Compound  Symmetry  System  Theory  Result  measured
PdAuZn  I4mm  +2.25% biaxial strain in the (001) plane  PBEsol  lowest optical phonon at the zone centre (negative if imaginary) 104.2 cm⁻¹  -
magnesium orthosilicate  P-3m1, trigonal  -  r2SCAN  lowest optical phonon at the zone centre (negative if imaginary) 154.2 cm⁻¹; mean electronic relative permittivity 2.710; long-wavelength refractive index (mean over directions) 1.646; birefringence (extraordinary less ordinary index) 0.025  Mg2SiO4 (forsterite, Pnma): size of the birefringence 0.035 (at 589 nm); Mg2SiO4 (olivine): refractive index 1.651 (at 589 nm, mean index)
La$_{2}$Ir$_{3}$Ge  R-3m, rhombohedral  -  PBEsol  lowest optical phonon at the zone centre (negative if imaginary) 57.72 cm⁻¹  -
ordered Ge$_{0.25}$Si$_{0.75}$  P-4m2, tetragonal  (001) plane strained biaxially by +1.5%  PBEsol  lowest optical phonon at the zone centre (negative if imaginary) 117.6 cm⁻¹; mean lattice thermal conductivity at 300 K 68.88 W/(m K); lattice thermal conductivity across the c axis at 300 K 74.24 W/(m K); mean lattice thermal conductivity at 300 K with a single isotope of each element 75.94 W/(m K)  Ge0.25Si0.75 (alloy, amorphous): thermal conductivity 0.76 W/(m K) (film, differential 3-omega)